Calculated properties

At the r²SCAN level, the magnesium yttrium nitride MgY₃N (Pm-3m, No. 221) ((001)-plane biaxial strain: +1.5%) (remark: without LO-TO splitting) shows a highest-frequency Γ mode without LO–TO splitting of 349 cm-1.
At the r²SCAN level, La₄CmN₅ (I4, No. 79) shows a Cm–N nearest-neighbor distance of 2.29 angstrom and a shortest La–N distance of 2.49 angstrom.
According to r2SCAN+rVV10, Ag1 Sb2 Sn1 Te4 (P2/m, No. 10) has a mean atomic volume of 29.4 Å3/atom.
According to r²SCAN, the yttrium osmium oxide Y₃OsO₇ (C222₁, No. 20) has a hole effective mass along the a axis of 1.2 m_e and a hole effective mass along [010] of 47 m_e.
At the r2SCAN+rVV10 level, C₁₁H₁₅ClN₄ (P2₁, No. 4) shows a shortest C–H distance of 1.07 angstrom, a shortest C–N distance of 1.16 angstrom and a shortest H–Cl distance of 2.26 angstrom.
At the HSE level, the thallium silver cadmium selenide TlAgCd₂Se₄ (Cm, No. 8) shows a computed energy band gap of 0.09 eV.
According to GGA-PBEsol, barium stannate (BaSnO₃) (Cmcm, No. 63) (remark: without LO-TO splitting) has a highest-frequency Γ mode without LO–TO splitting of 776 cm-1. As measured, BaSnO3 (cubic perovskite, Pm-3m) has a highest zone-centre phonon of 723 cm⁻¹ (single crystal, LO3 mode, flux-grown, far-IR spectroscopy).
At the r2SCAN with HSE06 band edges level, substitutional Al on the Sn site in β-NaFeO2-type magnesium tin nitride (remark: further charges may be stable) shows a number of unpaired electrons per defect of charge 0 of 1 and a number of unpaired electrons per defect of charge -1 of 0.00.